1. TeSO4 [#15], external pressure of 2 GPa: HSE06+D3 longest S–X distance (X = first-shell neighbor) 1.431 Å, relative change in volume ΔV/V0 -14.50 %
2. Sr3Ta2O8 [#166], electrons: r2SCAN+SOC thermoelectric power (TEP) at 600 K with doping of 1e+18 per cubic centimetre -479 uV/K, thermoelectric power (TEP) at 600 K with doping of 1e+19 per cubic centimetre -284 uV/K, thermoelectric power (TEP) at 600 K with doping of 1e+20 per cubic centimetre -114 uV/K